First-principles data

Formula & Space group & Functional & Result \\
\hline
Ac1 In1 Te2 & Fm-3m & r2SCAN+rVV10 & cell volume V (Z = 4) 521.3 Å³ \\
In1 N5 Ti4 & R-3m & DFT-r2SCAN & unit cell volume (hexagonal axes, Z = 3) 330.6 Å³; volume per atom 11.02 Å³ \\
O5 Ta1 V1 & P2$_{1}$/m & PET-OMat-S+D3(BJ) (machine-learned potential) & conventional cell volume (14 atoms) 183.8 Å³ \\
La1 Sb1 Se1 Y1 & P2/m & MS-PBEl & volume of the conventional unit cell (8 atoms) 235.3 Å³ \\
Al2 In3 P5 & I-4m2 & DFT-PBEsol & unit-cell volume 465.8 Å³; number of formula units Z 2 \\
Mg1 P2 Ru2 & I4/mmm & DFT-PBE & unit cell volume 150.6 Å³; number of atoms in the cell 10; volume per atom 15.06 Å³ \\
tetragonal SrTiO3 & I4/mcm & rev-vdW-DF2 & unit cell volume 239.2 Å³; number of atoms in the cell 20 \\
C1 Cs7 I6 N1 & R3 & DFT-r2SCAN & unit cell volume (hexagonal axes, 45 atoms) 2002 Å³ \\
Sr6Se2TeS3 & Cm & DFT-HSE06 & unit-cell volume 724.3 Å³; number of formula units Z 2 \\
Rb2AgAlC6 & Pmm2 & DFT-r2SCAN & unit cell volume (Z = 1) 219.2 Å³; volume per atom 21.92 Å³ \\
ZrTi4Mn & C2/m & DFT-r2SCAN & unit cell volume (12 atoms) 201.8 Å³ \\
Au2 La1 Ni1 & Cmcm & DFT-r2SCAN & cell volume V 315.2 Å³; number of formula units Z 4 \\